{"compound": "orthorhombic ZnRhNb", "space_group": "No. 44", "method": "r²SCAN", "unit cell volume [Å³]": 89.88, "number of atoms in the cell": 6, "volume per atom [Å³]": 14.98}
{"compound": "tetragonal Cd9Hg11Te4S16", "space_group": "No. 81", "method": "r2SCAN+rVV10", "volume of the unit cell [Å³]": 1074, "number of atoms in the cell": 40, "volume per atom [Å³]": 26.85}
{"compound": "SrPbZr2O6", "space_group": "P4/mmm", "method": "SCAN", "unit cell volume (Z = 1) [Å³]": 142.5, "volume per atom [Å³]": 14.25}
{"compound": "monoclinic Pd2K4Te3Se", "space_group": "No. 8", "method": "HSE06", "unit-cell volume [Å³]": 652.0, "number of formula units Z": 2}
{"compound": "Cu2O", "space_group": "Pn-3m", "method": "LDA", "volume of the unit cell (Z = 2) [Å³]": 73.13, "volume per atom [Å³]": 12.19}
{"compound": "trigonal AlBaSiH", "space_group": "No. 156", "method": "r²SCAN", "cell volume (4 atoms) [Å³]": 84.88, "volume per atom [Å³]": 21.22}
{"compound": "AgCuZnSnTe4", "space_group": "Aem2", "method": "PET-OMAD-S (machine-learned potential)", "cell volume [Å³]": 951.0, "number of formula units Z": 4}
{"compound": "tetragonal W4Nb5", "space_group": "No. 139", "method": "r²SCAN", "cell volume [Å³]": 304.9, "number of formula units Z": 2}
{"compound": "tetragonal Pb5S3Te2", "space_group": "No. 119", "method": "r²SCAN", "cell volume V [Å³]": 721.1, "number of atoms in the cell": 20}
{"compound": "rhombohedral PbSnTl2Br6", "space_group": "No. 146", "method": "r²SCAN", "volume of the unit cell (hexagonal axes, Z = 3) [Å³]": 1144}
{"compound": "monoclinic GaAlIn10P12", "space_group": "No. 8", "method": "PET-OMat-S (machine-learned potential)", "volume of the unit cell [Å³]": 1220, "number of atoms in the cell": 48, "volume per atom [Å³]": 25.42}
{"compound": "trigonal GaHgInF6", "space_group": "No. 149", "method": "PET-MAD-S 1.6 (machine-learned potential)", "unit-cell volume (Z = 1) [Å³]": 154.3, "volume per atom [Å³]": 17.15}
{"compound": "tetragonal In2NaAgTe4", "space_group": "No. 121", "method": "PBEsol", "volume of the unit cell [Å³]": 561.8, "number of atoms in the cell": 16}
{"compound": "anti-K2NiF4-type Bi2Ba4O", "method": "r2SCAN+rVV10", "volume of the unit cell [Å³]": 516.0, "number of formula units Z": 2, "volume per atom [Å³]": 36.86}
{"compound": "rhombohedral LaLiSe2", "space_group": "No. 166", "method": "PBEsol", "unit cell volume (hexagonal axes) [Å³]": 299.0, "number of atoms in the cell": 12}
{"compound": "hexagonal GaV4C2P", "space_group": "No. 187", "method": "PBEsol", "unit cell volume [Å³]": 89.57, "number of formula units Z": 1}
{"compound": "tetragonal PtIrGe4", "space_group": "No. 141", "method": "PBEsol", "cell volume [Å³]": 419.1, "number of atoms in the cell": 24}
{"compound": "γ-CsPbI3", "space_group": "Pnma", "method": "HSE06", "unit cell volume (20 atoms) [Å³]": 950.0, "volume per atom [Å³]": 47.50}
{"compound": "tetragonal Li5LaF8", "space_group": "No. 119", "method": "r2SCANh+SOC", "unit cell volume [Å³]": 306.2, "number of atoms in the cell": 28}
{"compound": "rhombohedral potassium azide", "space_group": "No. 166", "method": "PBEsol", "conventional cell volume (hexagonal axes) [Å³]": 238.2, "number of formula units Z": 3}
{"compound": "tetragonal TlNa2PO4", "space_group": "No. 121", "method": "optPBE-vdW", "unit cell volume (Z = 2) [Å³]": 239.7}
{"compound": "tetragonal In3Zn4MgLa2", "space_group": "No. 115", "method": "r²SCAN", "cell volume (10 atoms) [Å³]": 228.0}
{"compound": "orthorhombic CoSbSe", "space_group": "No. 31", "method": "r²SCAN", "volume of the conventional unit cell (6 atoms) [Å³]": 111.4, "volume per atom [Å³]": 18.56}
{"compound": "tetragonal Pt4Pd3Ti", "space_group": "No. 139", "method": "r²SCAN", "unit cell volume (16 atoms) [Å³]": 240.5}
{"compound": "rhombohedral CrAgSSe", "space_group": "No. 160", "method": "PBE", "unit-cell volume (hexagonal axes) [Å³]": 239.2, "number of formula units Z": 3}
{"compound": "HfCo6Ge4Si2", "space_group": "P-6m2", "method": "AM05", "unit cell volume (13 atoms) [Å³]": 159.8}
{"compound": "orthorhombic MnLaCsSe3", "space_group": "No. 63", "method": "r²SCAN", "unit cell volume [Å³]": 816.7, "number of atoms in the cell": 24}
{"compound": "rhombohedral cadmium(II) iodide", "space_group": "No. 160", "method": "PBE+D3(BJ)", "unit cell volume (hexagonal axes, Z = 18) [Å³]": 1915}
{"compound": "BaZnBiAs", "space_group": "I4/mmm", "method": "r²SCAN", "volume of the unit cell (16 atoms) [Å³]": 458.7}
{"compound": "cubic manganese gallium nitride", "space_group": "No. 221", "method": "PBEsol", "conventional cell volume [Å³]": 51.71, "number of formula units Z": 1}
{"compound": "Hf3Ge", "space_group": "P42/n", "method": "PBEsol", "unit cell volume [Å³]": 631.4, "number of atoms in the cell": 32}
{"compound": "tetragonal B4P2AsSb", "space_group": "No. 115", "method": "PBEsol", "unit cell volume (Z = 1) [Å³]": 107.6, "volume per atom [Å³]": 13.45}